Computed values

| formula | symmetry | system | functional | result |
|---|---|---|---|---|
| CGe$_{3}$La$_{5}$ | P6$_{3}$/mcm | - | r2SCAN+rVV10 | V/N 27.0 A^3/atom |
| α-SnO | P4/nmm | sheet, 2 layers | r2SCAN+rVV10 | energy of cleavage 0.52 J/m² |
| InS$_{2}$Tl-II | - | (11-20) slab, 5.8 Å film | DFT (LDA) | conduction band minimum below the vacuum level 4.26 eV |
| Br$_{6}$MnPt | R-3 | - | r2SCAN+U+rVV10 | total magnetic moment per atom 0.00 μ_B/atom |